First-principles data

formula, symmetry, system, method, remark, result
Nb4MoMn5, P4/mmm, -, r2SCAN meta-GGA, -, μ_Mo -1.14 Bohr magnetons
FeRh4Zn3, Pmmm, -, r2SCAN meta-GGA, -, largest local spin moment inside an integration sphere 3.44 Bohr magnetons
Cu2ZnGeTe3S, Cm, "sulfur vacancy defect, in the growth regime where the defect forms most readily", r2SCAN+rVV10 with HSE06 band edges, -, charge-state 0 formation energy (EF at the VB maximum) 1.50 eV; charge-state -1 formation energy (EF at the VB maximum) 2.15 eV; charge-state -2 formation energy (EF at the VB maximum) 3.13 eV
tetragonal tellurium dioxide (100) with an orthorhombic dinickel silicide (001) overlayer, -, -, r2SCAN+rVV10 with HSE06 band edges, this method failed a lab check: a barrier's change between two metals on one substrate, electron Schottky barrier 2.20 eV; hole Schottky barrier 1.92 eV
Eu2H3Br, P-3m1, -, vdW-DF-cx+U+SOC, -, largest atomic spin magnetic moment 6.699 Bohr magnetons; maximum on-site orbital magnetic moment (absolute value) 0.021 Bohr magnetons
Hf3As4, C2/m, -, GGA-PBEsol, -, calculated electronic band gap 0.00 eV
Ba5SnCl5, C2/m, -, r2SCAN+rVV10, -, ρ × λ (worst axis) 80.9 ×10⁻¹⁶ Ω m²
Fr2RbZnF6, Fm-3m, -, r2SCAN meta-GGA, -, CIE 1976 lightness 38; CIELAB a* -9; CIE b* -18; colour coordinate C* (CIELAB) 20